Computed values

tetragonal Ru3 Ta4 W1 in I4/mmm
functional: DFT-r2SCAN
plasma frequency: 3.94 eV
rms Fermi velocity: 3.75 ×10⁵ m/s
resistivity times mean free path: 13.4 ×10⁻¹⁶ Ω m²
lowest plasma frequency: 3.10 eV
highest plasma frequency: 4.31 eV
resistivity times mean free path along best axis: 11.3 ×10⁻¹⁶ Ω m²

monoclinic S3 Sb2 in P2_1/c, holes
functional: r2SCAN with spin–orbit coupling
highest power factor over relaxation time (300 K): 13 ×10¹⁰ W/(m K² s)
highest power factor over relaxation time (600 K): 23 ×10¹⁰ W/(m K² s)
highest power factor over relaxation time (900 K): 28 ×10¹⁰ W/(m K² s)